Simulation summary

Formula, Symmetry, System, Method, Remark, Result
Ba3YIrO6, R-3c, electrons, r²SCAN with spin–orbit coupling, -, "Seebeck coefficient (1e+18 cm⁻³ doping, 600 K) -717 uV/K; Seebeck coefficient (1e+19 cm⁻³ doping, 600 K) -519 uV/K; Seebeck coefficient (1e+20 cm⁻³ doping, 600 K) -323 uV/K; Seebeck coefficient (1e+21 cm⁻³ doping, 600 K) -144 uV/K"
YAg(CO3)2, C2/c, electrons, r²SCAN with spin–orbit coupling, -, "Seebeck coefficient (1e+18 cm⁻³ doping, 600 K) -562 uV/K; Seebeck coefficient (1e+19 cm⁻³ doping, 600 K) -365 uV/K; Seebeck coefficient (1e+20 cm⁻³ doping, 600 K) -178 uV/K; Seebeck coefficient (1e+21 cm⁻³ doping, 600 K) -53 uV/K"
ZnSiAsP, I212121, electrons, r²SCAN with spin–orbit coupling, -, "Seebeck coefficient (1e+18 cm⁻³ doping, 600 K) -557 uV/K; Seebeck coefficient (1e+19 cm⁻³ doping, 600 K) -361 uV/K; Seebeck coefficient (1e+20 cm⁻³ doping, 600 K) -183 uV/K; Seebeck coefficient (1e+21 cm⁻³ doping, 600 K) -64 uV/K"
famatinite-type Cu3AsSe4, -, p-type transport, r²SCAN with spin–orbit coupling, "The undoped crystal's own electrons and holes change the coefficient by 10 μV/K or more up to 10²¹ per cm³ at 300 K, up to 10²¹ at 600 K and up to 10²¹ at 900 K, and the second set's often at heavier doping and lower temperature too. Those values hang on the overlap, and on giving electrons and holes the same relaxation time. r2SCAN can close a real gap. HSE06 gives these bands no gap", "Seebeck coefficient (1e+18 cm⁻³ doping, 600 K) 35 uV/K; Seebeck coefficient (1e+19 cm⁻³ doping, 600 K) 36 uV/K; Seebeck coefficient (1e+20 cm⁻³ doping, 600 K) 37 uV/K; Seebeck coefficient (1e+21 cm⁻³ doping, 600 K) 42 uV/K"
Sr(BrO3)2·H2O, C2/c, holes, r²SCAN with spin–orbit coupling, "The holes are so heavy that they may hop rather than move in bands, which the calculation assumes", "Seebeck coefficient (1e+18 cm⁻³ doping, 600 K) 821 uV/K; Seebeck coefficient (1e+19 cm⁻³ doping, 600 K) 623 uV/K; Seebeck coefficient (1e+20 cm⁻³ doping, 600 K) 424 uV/K; Seebeck coefficient (1e+21 cm⁻³ doping, 600 K) 225 uV/K"
Ca6Si2NF, "Fm-3m, #225", p-type transport, HSE06 with spin–orbit coupling, -, "Seebeck coefficient (1e+18 cm⁻³ doping, 600 K) 524 uV/K; Seebeck coefficient (1e+19 cm⁻³ doping, 600 K) 331 uV/K; Seebeck coefficient (1e+20 cm⁻³ doping, 600 K) 154 uV/K; Seebeck coefficient (1e+21 cm⁻³ doping, 600 K) 51 uV/K"
yttrium orthotantalate (YTaO4), "P2_1/c, #14", p-type transport, HSE06 with spin–orbit coupling, -, "Seebeck coefficient (1e+18 cm⁻³ doping, 600 K) 727 uV/K; Seebeck coefficient (1e+19 cm⁻³ doping, 600 K) 529 uV/K; Seebeck coefficient (1e+20 cm⁻³ doping, 600 K) 331 uV/K; Seebeck coefficient (1e+21 cm⁻³ doping, 600 K) 144 uV/K"
potassium hexanitroruthenate(II) (K4Ru(NO2)6), "R-3, #148", p-type transport, HSE06 with spin–orbit coupling, "The holes are so heavy that they may hop rather than move in bands, which the calculation assumes", "Seebeck coefficient (1e+18 cm⁻³ doping, 600 K) 760 uV/K; Seebeck coefficient (1e+19 cm⁻³ doping, 600 K) 562 uV/K; Seebeck coefficient (1e+20 cm⁻³ doping, 600 K) 363 uV/K; Seebeck coefficient (1e+21 cm⁻³ doping, 600 K) 159 uV/K"
Ba5Au2O8, "I4/mmm, #139", conduction electrons, HSE06 with spin–orbit coupling, -, "Seebeck coefficient (1e+18 cm⁻³ doping, 600 K) -517 uV/K; Seebeck coefficient (1e+19 cm⁻³ doping, 600 K) -321 uV/K; Seebeck coefficient (1e+20 cm⁻³ doping, 600 K) -145 uV/K; Seebeck coefficient (1e+21 cm⁻³ doping, 600 K) -34 uV/K"
Cd4SiS6, Cc, electrons, HSE06 with spin–orbit coupling, -, "Seebeck coefficient (1e+18 cm⁻³ doping, 600 K) -394 uV/K; Seebeck coefficient (1e+19 cm⁻³ doping, 600 K) -205 uV/K; Seebeck coefficient (1e+20 cm⁻³ doping, 600 K) -69 uV/K"
Sm2O2Se, P-3m1, holes, HSE06, -, "Seebeck coefficient (1e+18 cm⁻³ doping, 600 K) 656 uV/K; Seebeck coefficient (1e+19 cm⁻³ doping, 600 K) 458 uV/K; Seebeck coefficient (1e+20 cm⁻³ doping, 600 K) 263 uV/K; Seebeck coefficient (1e+21 cm⁻³ doping, 600 K) 88 uV/K"
Na2UTe2O10, "C2/m, #12", p-type transport, r²SCAN with spin–orbit coupling, "The holes are so heavy that they may hop rather than move in bands, which the calculation assumes", "Seebeck coefficient (1e+18 cm⁻³ doping, 600 K) 808 uV/K; Seebeck coefficient (1e+19 cm⁻³ doping, 600 K) 609 uV/K; Seebeck coefficient (1e+20 cm⁻³ doping, 600 K) 411 uV/K; Seebeck coefficient (1e+21 cm⁻³ doping, 600 K) 215 uV/K"